Computed values

With r2SCAN, for the best-conducting or the mean polarisation, we obtain for LiMgAgSn [F-43m] (remark: above a zero of ε1 at 0.94 eV that is too damped to count) an energy of the lowest-lying plasmon mode for the most conducting or the mean polarization of 12.51 eV. Calculations on CsTaNF3 [P-62m, #189] with r2SCAN+rVV10 yield a formation enthalpy of -2.6 eV atom⁻¹.